Simulation summary

| formula | space group | case | theory | result |
|---|---|---|---|---|
| vanadium sesquisulfide (V2S3) | P-1 | calculated at 300 K | r²SCAN | median mean free path of heat-carrying phonons 9.7 nm; median group speed of heat-conducting phonon modes 3.3 km/s; median heat-carrier lifetime 2.9 ps |
| Ba(N3)Br | P21/m | - | r2SCAN shifted to the HSE06 gap | E_onset (direct absorption, α = 1/μm) 5.42 eV; computed offset of the absorption onset above the band gap 0.22 eV; E_onset (direct absorption, α = 10/μm) 5.73 eV; direct absorption coefficient at 589 nm 0.00 per μm; theoretical maximum power conversion efficiency of a 0.5 μm thick solar cell from direct absorption 0.0 % |